Calculated properties

Task: estimate the r2SCAN+U result for cubic V2MoO7 (Pa-3).
Answer: net moment per formula unit 2.0 μB